La2AuZn3Al4 (space group P-4m2, no. 115) / r2SCAN meta-GGA / unit-cell volume (10 atoms): 201.2 Å³
Sr2ScRuO6 (space group Fm-3m) / r2SCAN meta-GGA (remark: not the ground state) / cell volume V: 512.7 Å³ / number of atoms in the cell: 40
α-HfNBr / r2SCAN meta-GGA / unit cell volume: 131.8 Å³ / number of atoms in the cell: 6
LaY3P4 (space group R-3m, no. 166) / r2SCAN+rVV10 / cell volume (hexagonal axes, Z = 6): 1148 Å³
Sb2O2S (space group P21/m, no. 11) / r2SCAN+D3(BJ) / cell volume: 212.6 Å³ / number of formula units Z: 2 / volume per atom: 21.26 Å³
TiNiSi (space group F-43m, no. 216) / LAK / unit cell volume: 175.3 Å³ / number of formula units Z: 4
Cs5AgCl4 (space group I4/mmm) / PBEsol+D3(BJ) / unit cell volume (20 atoms): 802.2 Å³ / volume per atom: 40.11 Å³
ordered BeZnS0.5Te1.5 (space group Cm, no. 8) / MACE-MPA-0 (machine-learned potential) / unit cell volume (16 atoms): 378.5 Å³
Cu2CdSiS2Se2 (space group Fmm2, no. 42) / DFT (PBEsol) / conventional cell volume: 649.5 Å³ / number of atoms in the cell: 32
NbP (space group I41md, no. 109) / DFT-LDA / cell volume V (Z = 4): 122.2 Å³
LBO (LiB3O5) / rev-vdW-DF2 / unit cell volume: 322.9 Å³ / number of formula units Z: 4
Pt2Si (space group I4/mmm) / DFT (PBEsol) / volume of the unit cell (6 atoms): 91.75 Å³